DFT-r2SCAN predicts that LiCu$_2$VS$_4$ (No. 111) has a total moment μ$_{tot}$ of 0.00 μB per formula unit. DFT-HSE06 predicts that Ni2Fe2Pd3 (Cm) (remark: another spin order may be lower) has a net magnetic moment of 9.20 μB/formula unit. rVV10 predicts that Ca$_2$Rh$_3$Li (No. 166) has a total magnetic moment of 0.73 μB per formula unit. r2SCAN+rVV10 gives Ba$_5$Mn$_5$O$_{13}$ (No. 83) (remark: another spin order may be lower) a total magnetic moment per formula unit of 19.00 μ_B. DFT-r2SCAN predicts that β-CoAl (remark: doubtful) has a total magnetic moment per formula unit of 0.10 μB. DFT-r2SCAN predicts that Y$_2$Mg$_7$Sn (No. 123) has a magnetic moment of 0.00 μB per formula unit. DFT-r2SCAN gives HfV$_2$N$_3$ (No. 71) a net magnetic moment of 0.00 μB/formula unit. DFT-HSE06 gives Mn5Fe3N2 (I4/mmm) (remark: another spin order may be lower) a magnetic moment of 27.27 μB per formula unit. DFT-PBEsol predicts that MnFe2CoNi12 (R-3m) (remark: another spin order may be lower) has a net magnetic moment of 18.07 μB/formula unit. r2SCAN+rVV10 predicts that PdTa$_2$Se$_6$ (No. 12) has a total spin moment per formula unit of 0.00 μB. MS2 predicts that CaCu5-type LaCo$_5$ has a magnetic moment of 7.53 μB/formula unit. HSEsol predicts that In$_2$GeTe (No. 122) has a total magnetic moment of 0.00 μB per formula unit. DFT-PBE gives Fe$_2$CrCGe (No. 63) (remark: another spin order may be lower) a net magnetic moment of 2.76 μB per formula unit. DFT-r2SCAN gives Sr$_{32}$O$_{31}$ (No. 10) a total magnetic moment of 0.00 μB/formula unit. RPBE gives CoPtPdNi (No. 47) (remark: another spin order may be lower) a magnetic moment of 3.41 μB/formula unit. DFT-PBEsol gives CuGeF$_6$ (No. 2) (remark: other calculations of this phase find no net moment) a magnetic moment per formula unit of 1.00 μB. DFT-HSE06 gives CdGaAsS (No. 160) a total magnetic moment per formula unit of 0.00 μB. r2SCAN+rVV10 predicts that PaPS (No. 129) (remark: the magnetic order is undecided) has a magnetic moment of 0.7 μB/formula unit. DFT-r2SCAN gives parkerite (Ni$_3$Bi$_2$S$_2$) a total moment μ$_{tot}$ of 0.00 μB per formula unit. r2SCAN+U predicts that Lu2V2O7 (P-1) has a magnetic moment of 2.00 μB per formula unit. DFT-r2SCAN gives Zr5Zn3In (P63/mcm) a total magnetic moment per formula unit of 0.00 μ_B. DFT-r2SCAN predicts that Ti45Se16 (C2/m) has a total magnetic moment per formula unit of 0.00 μB. DFT-r2SCAN predicts that MnHfO$_3$ (No. 148) has a magnetic moment of 0.00 μB/formula unit. DFT-HSE06 gives corundum-type Mg$_4$Ta$_2$O$_9$ a net moment of 0.00 μB/formula unit.